Simulation summary

Within MACE-MPA-0 (machine-learned potential), tetragonal Co4Pt5In (No. 123) is found to have a cell volume of 143.5 Å³, a number of formula units Z of 1 and a volume per atom of 14.35 Å³.

Within BEEF-vdW, orthorhombic Ti2Ru5Ir (No. 38) is found to have a cell volume (Z = 2) of 231.0 Å³.

GeRu2O6 (P-31m) was studied in SevenNet-l3i5 (machine-learned potential), where its cell volume equals 90.98 Å³ and its number of atoms in the cell equals 9.

tetragonal InAlP2 (No. 115) was studied in DFT (PBE), where its cell volume equals 93.71 Å³ and its number of formula units Z equals 1.

trigonal SrLaNi2Sb2 (No. 164) was studied in r2SCAN meta-GGA, where its cell volume (Z = 1) equals 147.7 Å³.

orthorhombic In4BP4As (No. 44) was studied in DFT (PBE), where its cell volume equals 471.7 Å³ and its number of formula units Z equals 2.

Within r2SCAN+SOC, Y2ZrN3 (P-3m1) is found to have a cell volume of 81.65 Å³ and a number of formula units Z of 1.

Within DFT (PBEsol), trigonal TaWCN (No. 156) is found to have a cell volume of 126.4 Å³ and a number of formula units Z of 3.

tetragonal LaTi2O6 (No. 121) was studied in DFT (PBEsol), where its cell volume (18 atoms) equals 227.6 Å³.

tetragonal Li2PdBr4 (No. 123) was studied in DFT (PBE), where its cell volume (7 atoms) equals 190.1 Å³.

monoclinic CoIrNi2Si4 (No. 6) was studied in DFT (PBEsol), where its cell volume (Z = 1) equals 98.95 Å³ and its volume per atom equals 12.37 Å³.

Within HSE06 hybrid DFT, orthorhombic NbV3Ni8 (No. 71) is found to have a cell volume of 279.0 Å³ and a number of atoms in the cell of 24.

Within PET-OMat-S+D3(BJ) (machine-learned potential), monoclinic Sr3Ca3GeO8 (No. 12) is found to have a cell volume of 463.2 Å³, a number of atoms in the cell of 30 and a volume per atom of 15.44 Å³.

Within SevenNet-l3i5 (machine-learned potential), TiTa7 (P4/mmm) is found to have a cell volume of 145.0 Å³ and a number of atoms in the cell of 8.

tetragonal Ti3Mo2Pt (No. 123) was studied in EAM (force field), where its cell volume (6 atoms) equals 98.49 Å³.

Cs2AuSb (Cmcm) was studied in r2SCAN meta-GGA, where its cell volume equals 681.7 Å³ and its number of formula units Z equals 4.